Task: estimate the MACE-MPA-0 (machine-learned potential) result for the neutral N interstitial in AgAl₃Ni₂ (space group No. 123) (24-atom cell, from the pure elements).
Answer: formation energy 0.31 eV